r2SCAN+rVV10 predicts that Y6ScSe8 (Fm-3m) has a λ_dip (reflectance) of 500 nm and a reflectance at the dip minimum of 7 %.
r2SCAN meta-GGA predicts that Cu1 Ir9 Nb2 (P4/mmm, #123) has a λ_dip (reflectance) of 560 nm and a reflectance at the dip minimum of 61 %.
r2SCAN meta-GGA predicts that Ge2 La1 Ru2 (I4/mmm, #139) has a λ_dip (reflectance) of 410 nm and a reflectance at the dip minimum of 40 %.
r2SCAN meta-GGA predicts that Ba1 In1 Rh1 Sr2 (P4/mmm, #123) has a λ_dip (reflectance) of 440 nm and a reflectance at the dip minimum of 35 %.
r2SCAN meta-GGA predicts that Ga2 La1 Pt2 Sc1 (P-3m1, #164) has a λ_dip (reflectance) of 530 nm and a reflectance at the dip minimum of 38 %.
r2SCAN meta-GGA predicts that Mg1 Nb1 Rh2 (I4/mmm, #139) has a λ_dip (reflectance) of 520 nm and a reflectance at the dip minimum of 49 %.
r2SCAN+rVV10 gives Au1 O4 Te1 (Cmmm, #65) a λ_dip (reflectance) of 480 nm and a reflectance at the dip minimum of 13 %.
r2SCAN meta-GGA gives Al3 Ca2 In1 Zn4 (P-4m2, #115) a λ_dip (reflectance) of 730 nm and a reflectance at the dip minimum of 47 %.
r2SCAN meta-GGA predicts that Ga1 Rh5 Sc4 (P4/mmm, #123) has a λ_dip (reflectance) of 410 nm and a reflectance at the dip minimum of 32 %.
r2SCAN meta-GGA gives Fe1 Ru3 Si2 (P4/mmm, #123) a λ_dip (reflectance) of 400 nm and a reflectance at the dip minimum of 48 %.
r2SCAN meta-GGA predicts that Au1 La1 Mg1 Pt1 (R3m, #160) has a λ_dip (reflectance) of 470 nm and a reflectance at the dip minimum of 32 %.
r2SCAN meta-GGA gives Ca1 Mg1 Y2 (P4mm, #99) a λ_dip (reflectance) of 630 nm and a reflectance at the dip minimum of 54 %.
r2SCAN meta-GGA predicts that In1 Pt1 Zn1 Zr1 (F-43m, #216) has a λ_dip (reflectance) of 610 nm and a reflectance at the dip minimum of 45 %.
r2SCAN meta-GGA gives Rh3 Ru1 Zr4 (I4/mmm, #139) a λ_dip (reflectance) of 500 nm and a reflectance at the dip minimum of 40 %.
r2SCAN meta-GGA gives Ru1 V15 (Pm-3m, #221) a λ_dip (reflectance) of 470 nm and a reflectance at the dip minimum of 53 %.
r2SCAN meta-GGA gives Al2 La3 Zn9 (Immm, #71) a λ_dip (reflectance) of 690 nm and a reflectance at the dip minimum of 60 %.
r2SCAN meta-GGA gives Cu2 F1 S1 (R-3m, #166) a λ_dip (reflectance) of 640 nm and a reflectance at the dip minimum of 7 %.
r2SCAN meta-GGA gives Hf1 N1 Nb1 (P4/nmm, #129) a λ_dip (reflectance) of 450 nm and a reflectance at the dip minimum of 32 %.
r2SCAN meta-GGA gives MgRuSn4 (I4/mcm) a λ_dip (reflectance) of 440 nm and a reflectance at the dip minimum of 55 %.
r2SCAN meta-GGA predicts that Ca4 Ga3 Zn1 (Pmm2, #25) has a λ_dip (reflectance) of 490 nm and a reflectance at the dip minimum of 48 %.
r2SCAN meta-GGA predicts that Pd3Se4 (Fd-3m) has a λ_dip (reflectance) of 490 nm and a reflectance at the dip minimum of 48 %.
r2SCAN meta-GGA gives NbCoAl5 (P4/mmm) a λ_dip (reflectance) of 400 nm and a reflectance at the dip minimum of 39 %.
r2SCAN meta-GGA predicts that Al4 La1 Mg1 (P6/mmm, #191) has a λ_dip (reflectance) of 510 nm and a reflectance at the dip minimum of 61 %.
r2SCAN meta-GGA gives Ga1 Pd1 Si1 (F-43m, #216) a λ_dip (reflectance) of 550 nm and a reflectance at the dip minimum of 44 %.